DFT results

Stillinger-Weber (force field) run on Cd₂HgZnS₄ (P-4m2, #115) finished: conventional cell volume = 188.2 Å³, number of formula units Z = 1, volume per atom = 23.53 Å³
DFT-LDA run on CuBe₂As₂ (P-3m1, #164) finished: unit cell volume = 68.74 Å³, number of atoms in the cell = 5
PET-OMAD-S (machine-learned potential) run on BaBiAlS₄ (C2/m, #12) finished: cell volume = 773.1 Å³, number of atoms in the cell = 28
r2SCAN meta-GGA run on Sn3Si3Ge2 (P1) finished: volume of the conventional unit cell = 189.8 Å³, number of formula units Z = 1
DFT (PBEsol) run on Ag₂AsSe₃ (Imm2, #44) finished: unit cell volume (12 atoms) = 299.2 Å³
DFT (PBEsol) run on La3RuSi (Pm-3m) finished: unit cell volume (5 atoms) = 149.3 Å³
r2SCAN meta-GGA run on MnCoAl₂ (P4/mmm, #123) finished: unit cell volume (Z = 1) = 49.56 Å³, volume per atom = 12.39 Å³
DFT (PBEsol) run on AuAg₃Sn₄ (P2/m, #10) finished: cell volume V = 179.3 Å³, number of atoms in the cell = 8